Formula & Space group & Theory & Result \\
\hline
LaIr2O6 & No. 162 & r²SCAN & 1D u_rms(La) at 0 K 0.036 Å; 1D u_rms(Ir) at 0 K 0.028 Å; 1D u_rms(O) at 0 K 0.056 Å \\
HfPdGa & No. 190 & r²SCAN & 1D u_rms(Hf) at 0 K 0.032 Å; 1D u_rms(Pd) at 0 K 0.036 Å; 1D u_rms(Ga) at 0 K 0.042 Å \\
SrAu2P4 & Fddd & r²SCAN & 1D u_rms(Sr) at 0 K 0.053 Å; 1D u_rms(Au) at 0 K 0.038 Å; 1D u_rms(P) at 0 K 0.052 Å \\
Mg2(BO3)F & No. 62 & r²SCAN & 1D u_rms(Mg) at 0 K 0.050 Å; 1D u_rms(B) at 0 K 0.050 Å; 1D u_rms(O) at 0 K 0.055 Å; 1D u_rms(F) at 0 K 0.056 Å \\